DFT results

DFT-PBEsol gives a neutral W-on-Ta antisite (site 2 of 3) in Ta3W2Mo3P8 in Pm (32-atom cell) a density of states within about 0.4 eV of the Fermi level of 0.403 states/eV per atom. hybrid DFT (HSE06) gives KSrAs in P4/nmm, no. 129 (on the lattice of KSrSb) an electron effective mass of 0.21 electron masses. DFT (r2SCAN) predicts that Zr<sub>2</sub>Ge in I4/mcm, no. 140 has a volume of 20.0 Å³ per atom. DFT (r2SCAN) gives H interstitial at the NiGe/Ge interface with NiGe(010) ∥ Ge(001) (1.55×10¹⁴ per cm²) (remark: another sort of site lies lower; the Fermi level reaches a band edge; an idealized interface; this method failed its lab check) an electron barrier of 0.31 eV and a hole barrier of 0.05 eV. rVV10 predicts that Sn<sub>4</sub>WSe<sub>10</sub> in R3m, no. 160 has a density of states within about 0.4 eV of the Fermi level of 0.432 states/eV per atom. r2SCAN+rVV10 with HSE06 band edges gives NaScO<sub>2</sub>(10-14) grown on Zn<sub>2</sub>V<sub>2</sub>O<sub>7</sub>(021) a valence offset (film less substrate) of 1.25 eV and a conduction offset (film less substrate) of 3.58 eV. r2SCAN + spin-orbit coupling predicts that holes in BaPdSi in P213 (remark: The undoped crystal's own electrons and holes change the coefficient by 10 μV/K or more up to 10²¹ per cm³ at 300 K, up to 10²¹ at 600 K and up to 10²¹ at 900 K, and the second set's often at heavier doping and lower temperature too. Those values hang on the overlap, and on giving electrons and holes the same relaxation time. HSE06 gives these bands no gap) has a Seebeck coefficient at 300 K (doping 1e+18 per cm³) of 8 μV/K, a Seebeck coefficient at 300 K (doping 1e+19 per cm³) of 8 μV/K, a Seebeck coefficient at 300 K (doping 1e+20 per cm³) of 8 μV/K and a Seebeck coefficient at 300 K (doping 1e+21 per cm³) of 9 μV/K. r2SCAN+D3(BJ) gives Al2NP in R3m a lattice constant a of 3.442 Å, a lattice constant c of 17.30 Å, a density of 2.776 g/cm³, a mean distance to the nearest neighbour of 2.018 Å, a shortest distance from P to its first shell of neighbours of 2.237 Å and a longest distance from P to its first shell of neighbours of 2.327 Å. DFT (r2SCAN) predicts that a Rh<sub>Pt</sub> center in PtNi<sub>3</sub>CuAl<sub>3</sub> in P4mm, no. 99 (1 in 4) has a lattice constant a of 2.898 Å, a lattice constant c of 11.52 Å, a mean distance from the doped site to its 14 nearest neighbours of 2.727 Å and a change in volume per atom of -0.409 %. r2SCAN+D4 predicts that SrCu<sub>2</sub>S<sub>2</sub> in I4/mmm, no. 139 has a computed band gap of 1.40 eV. DFT-PBEsol predicts that a neutral In<sub>Co</sub> center in CoCuIn<sub>2</sub> in P6/mmm, no. 191 (36-atom cell) has a density of states within about 0.4 eV of the Fermi level of 0.644 states/eV per atom, a spin polarisation near the Fermi level of -42.87 %, a net spin moment of the cell of 5.906 μB and a largest spin moment on one atom of 0.802 μB. DFT (r2SCAN) predicts that interstitial beryllium diffusion in diamond-cubic C (charge state +2) has a migration barrier (in all three dimensions) of 1.35 eV. r2SCAN + spin-orbit coupling gives RbBiSiS<sub>4</sub> in P2<sub>1</sub>/c, no. 14 a undoped conductivity over relaxation time (900 K) of 9.2e-05 ×10¹⁸ per Ω m s. a dielectric-dependent hybrid + spin-orbit coupling predicts that BaTiO3/LaAl0.5Lu0.5O3 on La0.5Bi0.5ScO3(001) has a hole barrier from the first layer into the second of 0.235 eV, a computed first layer's gap of 3.119 eV and a computed second layer's gap of 6.425 eV. DFT (r2SCAN) gives HfZrGe2O8 in I-4m2 a bulk modulus of 217 GPa. DFT (r2SCAN) gives AgCuAl<sub>2</sub>Se<sub>4</sub> in I-42m, no. 121 an electron effective mass of 0.16 electron masses. r2SCAN+U predicts that rock-salt NiO has a magnetisation of 0.00 T and a lead of parallel spins over the best other order of -109.6 meV per magnetic atom. DFT (r2SCAN) gives Y<sub>3</sub>Pt<sub>2</sub>Ga<sub>4</sub> in C2/m, no. 12 a formation energy of -1.04 eV per atom. DFT (r2SCAN) predicts that Li3Sc3HfS8 in R-3m has a field gradient Vzz (Li) of 0.013 ×10²¹ V/m², a field gradient's asymmetry (Li) of 0.97, a quadrupole coupling size (Li) of 0.012 MHz, a highest NQR line (Li) of 0.007 MHz, a field gradient Vzz (Sc) of -0.117 ×10²¹ V/m² and a field gradient's asymmetry (Sc) of 0.41. r2SCAN+rVV10 gives TeF<sub>4</sub> in P2<sub>1</sub>2<sub>1</sub>2<sub>1</sub>, no. 19 a vibrational free energy (50 K) of 50 meV/atom, a vibrational free energy (100 K) of 47 meV/atom, a vibrational free energy (200 K) of 32 meV/atom, a vibrational free energy (600 K) of -105 meV/atom and a vibrational free energy (1000 K) of -312 meV/atom. DFT (r2SCAN) predicts that HfZr2Rh in P4/mmm has an electrons per atom (filled shells, Hf 5d) of 3.1, a band centre from the Fermi level (filled shells, Hf 5d) of -1.23 eV, an electrons per atom (filled shells, Zr 4d) of 3.0, a band centre from the Fermi level (filled shells, Zr 4d) of -1.91 eV, an electrons per atom (filled shells, Rh 4d) of 8.3 and a band centre from the Fermi level (filled shells, Rh 4d) of -2.96 eV. r2SCAN+rVV10 predicts that Ti<sub>2</sub>CTe<sub>2</sub> in P-3m1, no. 164 has a reflectance (450 nm) of 43 %, a reflectance (550 nm) of 45 %, a reflectance (633 nm) of 43 % and a reflectance (650 nm) of 41 %. r2SCAN+rVV10 shifted to the HSE06 gap gives KMg<sub>4</sub>As<sub>3</sub> in R-3m, no. 166 a refractive index at long wavelengths of 2.66, an electronic permittivity of 7.06, a refractive index at 589 nm of 2.97, a birefringence at long wavelengths of 0.041, a birefringence at 589 nm of 0.130 and an onset of direct absorption at 1 per μm of 1.96 eV. DFT (r2SCAN) gives Sc<sub>8</sub>Ge<sub>3</sub>Te<sub>4</sub>S in R-3m, no. 166 a mean interband ε2 from 800 to 2500 nm of 7.6.